{"formula": "Cs₃Ag₂CdBr₉", "sg": "P3̄m1", "xc": "r2SCAN+rVV10", "energy above hull [meV/atom]": 22, "cohesive energy [eV/atom]": 2.77, "states at Fermi level [per eV per atom]": 0.22, "unenhanced Sommerfeld coefficient [mJ/(mol K²)]": 8.0, "density [g/cm³]": 5.05}
{"formula": "BaCoSn₃", "sg": "I4mm", "xc": "PBEsol+DMFT", "electronic heat capacity coefficient γ [mJ/(mol K²)]": 7.480}
{"formula": "TaNiPtCu", "sg": "I4̄m2", "xc": "r²SCAN", "energy above hull [meV/atom]": 22, "cohesive energy [eV/atom]": 5.97, "states at Fermi level [per eV per atom]": 0.46, "unenhanced Sommerfeld coefficient [mJ/(mol K²)]": 4.36, "density [g/cm³]": 15.19, "formation energy with spin-orbit coupling [eV/atom]": -0.425}
{"formula": "K₃NaGa₄O₈", "sg": "Pca2₁", "xc": "a learned potential, harmonic, at constant volume, without any electrons' part, on a structure that the potential relaxed and DFT didn't", "harmonic heat capacity at 298 K by a learned potential [J/(mol K)]": 317}